At the r2SCAN level, Nb₆IrSb (No. 200) shows an energy above the convex hull of 93 meV/atom, a cohesive energy of 6.37 eV per atom, a density of states at the Fermi energy of 1.11 per eV per atom, an unrenormalized Sommerfeld coefficient γ0 of 20.96 mJ/(mol K²), a density of 10.2 g/cm^3 and a spin-orbit-corrected formation energy per atom of -0.341 eV per atom.

According to PBEsol, LaScP2 (R-3m) has a lowest optical-branch frequency at the BZ center (negative for an imaginary mode) of 140.7 1/cm, an isotropically averaged linear thermal expansion coefficient (TEC) at room temperature of 9.040 ppm/°C, an α⊥c(300 K) of 9.510 ppm/°C, an αc at room temperature of 8.101 ppm/°C, a Grüneisen parameter at room temperature of 1.387 and a Cp(300 K) of 93.04 J/(mol K).

At the PBEsol+DMFT level, Fe6BSi2 (P-62m) shows a Sommerfeld parameter γ of 221.67 mJ/(mol K²).

At the r2SCAN level, NiInCr₄S₈ (No. 216) shows a phonon entropy at 50 K of 21 J/(mol K), a phonon entropy at 100 K of 87 J/(mol K), a phonon entropy at 200 K of 232 J/(mol K), a phonon entropy at 298 K of 349 J/(mol K), a phonon entropy at 600 K of 575 J/(mol K) and a phonon entropy at 1000 K of 750 J/(mol K).

According to r2SCAN, RhPtB (No. 31) has an energy above the convex hull of 32 meV/atom, a cohesive energy of 6.11 eV per atom, a density of states at the Fermi energy of 0.33 per eV per atom, an unrenormalized Sommerfeld coefficient γ0 of 2.37 mJ/(mol K²), a density of 13.74 g/cm^3 and a spin-orbit-corrected formation energy per atom of -0.323 eV per atom.

According to r2SCAN, YScMn₂Ge₂C (No. 8) has an energy above the convex hull of 31 meV/atom, a cohesive energy of 4.89 eV per atom, a density of states at the Fermi energy of 0.40 per eV per atom, an unrenormalized Sommerfeld coefficient γ0 of 6.65 mJ/(mol K²) and a density of 5.83 g/cm^3.

At the PBEsol+DMFT level, CuNiP (F-43m) shows a Sommerfeld parameter γ of 4.878 mJ/(mol K²).

According to a learned potential, harmonic, on a structure that the potential relaxed and DFT didn't, HfW₂O₈ (hafnium tungstate) (No. 12) has a first phononic band gap edge ratio from a machine-learned interatomic potential (upper/lower, 1 when there is no gap) of 1.04, a MLIP zero-point energy E_ZPE of 71.8 meV/atom and a vibrational entropy at 298 K by a learned potential of 241 J/(mol K).

According to r2SCAN, Sc₃TiGa₁₂ (No. 123) has an energy above the convex hull of 16 meV/atom, a cohesive energy of 3.65 eV per atom, a density of states at the Fermi energy of 0.40 per eV per atom, an unrenormalized Sommerfeld coefficient γ0 of 15.0 mJ/(mol K²) and a density of 6.41 g/cm^3.

At the PBEsol level, Ca₂STe (No. 166) shows an entropy at 298.15 K of 137.36 J/(mol K).

At the r2SCAN, harmonic, at constant volume level, LaPaO₄ (No. 141) shows a harmonic vibrational heat capacity at 298 K calculated with r2SCAN of 122.4 J/(mol K).

At the r2SCAN+rVV10 level, MnPtSe₄ (No. 12) shows a phonon entropy at 50 K of 23.4 J/(mol K), a phonon entropy at 100 K of 71.4 J/(mol K), a phonon entropy at 200 K of 152.4 J/(mol K), a phonon entropy at 298 K of 207.0 J/(mol K), a phonon entropy at 600 K of 308.4 J/(mol K) and a phonon entropy at 1000 K of 384.0 J/(mol K).

At the r2SCAN level, CuAl with 2 of 10 Cu atoms replaced by Ag shows a (V_compound − V_elements)/V_elements of 1.50 %, a ΔHf of -0.187 eV/atom and an E_hull (compound itself excluded from the hull) of 0.0090 eV/atom.

According to PBEsol+DMFT, Zr₂NbN₃ (No. 71) has a Sommerfeld parameter γ of 5.076 mJ/(mol K²).

According to r2SCAN, MoZn₃ (No. 221) has an energy above the convex hull of 0.0 meV/atom, a cohesive energy of 2.59 eV per atom, a density of states at the Fermi energy of 0.21 per eV per atom, an unrenormalized Sommerfeld coefficient γ0 of 2.00 mJ/(mol K²) and a density of 8.66 g/cm^3.

At the r2SCAN level, ScZrNi2Sn2 (R3m) shows an energy above the convex hull of 9 meV/atom, a cohesive energy of 4.95 eV per atom, a density of states at the Fermi energy of 0.59 per eV per atom, an unrenormalized Sommerfeld coefficient γ0 of 8.28 mJ/(mol K²), a density of 7.09 g/cm^3 and a spin-orbit-corrected formation energy per atom of -0.692 eV per atom.